Computed values

Calculations on WRu3 in Pmm2 with DFT (r2SCAN) yield a spectral reflectance R(λ) at 450 nm of 65 %, a spectral reflectance R(λ) at 550 nm of 65 %, a spectral reflectance R(λ) at 633 nm of 64 % and a spectral reflectance R(λ) at 650 nm of 64 %.
Calculations on SrCa3S4 in P4/mmm with DFT (r2SCAN) yield a lowest optical phonon frequency at Γ (imaginary shown as negative) of 75.36 cm-1, a directionally averaged lattice thermal conductivity κ_L at 300 K of 11.26 W/m·K, a κ_L perpendicular to c at 300 K of 13.05 W/m·K, a lattice thermal conductivity parallel to c (300 K) of 7.675 W/m·K and an average lattice thermal conductivity of the isotopically pure crystal at 300 K of 11.58 W/m·K.
With r2SCAN+SOC, we obtain for holes in Y2BeO4 in Pnma a thermopower at 600 K for a doping level of 1e+18 cm⁻³ of 738 μV K⁻¹, a thermopower at 600 K for a doping level of 1e+19 cm⁻³ of 540 μV K⁻¹, a thermopower at 600 K for a doping level of 1e+20 cm⁻³ of 344 μV K⁻¹ and a thermopower at 600 K for a doping level of 1e+21 cm⁻³ of 167 μV K⁻¹.
Calculations on LaGaBi2 in P6/mmm with r2SCAN+rVV10 (remark: metallic, and in good metals electrons carry most of the heat) yield a B/G of 1.71, a longitudinal sound velocity of 3.43 km s⁻¹, a transverse sound velocity of 1.97 km s⁻¹, an average sound speed v_avg of 2.19 km s⁻¹, a θ_D of 212 K and a lower limit of lattice thermal conductivity of 0.43 W/m·K.
Calculations on neutral Sr_Ca in SrCa2TeO6 in R-3 (pure-element reservoirs, 40-atom supercell) with DFT-LDA (remark: doubtful: it includes the strain energy of another functional's geometry) yield a formation energy E_f of 0.08 eV.
With r2SCAN with HSE06 band edges, we obtain for Ca_La in Ca2LaNbO6 in R3 an emission FWHM at 300 K for electron capture in charge state 0 of 0.67 eV.
With HISS+SOC, we obtain for Cu2AuTe6 in P-31m a computed band-gap energy of 0.00 eV.
Calculations on Nb4GaC2 in R-3m with DFT (r2SCAN) yield an enthalpy of formation of -0.55 eV/atom.